{"formula": "HgIr2Se4", "sg": "No. 227", "xc": "r²SCAN, harmonic", "frequency of the lowest-lying optic mode at the Brillouin-zone centre (r²SCAN, imaginary taken as negative) [cm-1]": 56, "r2SCAN maximum zone-center phonon frequency without the nonanalytic correction [cm-1]": 255, "lowest wavenumber of the cell-doubling phonons calculated with r2SCAN (negative if imaginary) [cm-1]": 39, "largest imaginary phonon frequency (r2SCAN, given as negative, 0 if none) [cm-1]": 0, "max. phonon freq. (r2SCAN) [cm-1]": 256, "mode-averaged phonon frequency ω_avg from the r2SCAN meta-GGA [cm-1]": 163}
{"formula": "LuAP", "sg": "No. 62", "xc": "r²SCAN, harmonic", "frequency of the lowest-lying optic mode at the Brillouin-zone centre (r²SCAN, imaginary taken as negative) [cm-1]": 97, "r2SCAN maximum zone-center phonon frequency without the nonanalytic correction [cm-1]": 728, "lowest wavenumber of the cell-doubling phonons calculated with r2SCAN (negative if imaginary) [cm-1]": 82, "largest imaginary phonon frequency (r2SCAN, given as negative, 0 if none) [cm-1]": 0, "max. phonon freq. (r2SCAN) [cm-1]": 758, "mode-averaged phonon frequency ω_avg from the r2SCAN meta-GGA [cm-1]": 402}